Simulation summary

Q: What does MS-B86bl give for V₅Pd (Cmmm) (-1.5% uniaxial strain along [001])?
A: The density of states within about 0.2 eV of the Fermi level is 0.895 states/eV per atom.

Task: estimate the DFT-HSE06 result for CoPd (Pmma) (at 20 GPa).
Answer: density of states within about 0.2 eV of the Fermi level 0.359 states/eV per atom, spin polarisation near the Fermi level -42.89 %, shear modulus (Hill average) 51.35 GPa, Young's modulus (Hill average) 143.5 GPa, largest spin moment on one atom 2.377 μB and Poisson's ratio (Hill average) 0.397
When CoPd (phase not stated) at ambient pressure is measured, the ordered moment is 2 μB (for Co, neutron diffraction).

Task: estimate the DFT-r2SCAN result for the (110) tungsten dioxide surface (Fm-3m) (3.5 Å film).
Answer: density of states within about 0.2 eV of the Fermi level 0.699 states/eV per atom

Task: estimate the DFT-PBEsol result for SrPd₂ZnAl (I-4m2).
Answer: density of states within about 0.2 eV of the Fermi level 0.429 states/eV per atom, shear modulus (Hill average) 22.20 GPa, Young's modulus (Hill average) 61.03 GPa, elastic constant C11 107.2 GPa, elastic constant C12 52.38 GPa and elastic constant C13 77.79 GPa

Task: estimate the PBEsol+SOC result for HfZr₂VN₄ (Pmmm) (remark: doubtful).
Answer: density of states within about 0.2 eV of the Fermi level 0.484 states/eV per atom and largest spin moment on one atom 0.001 μB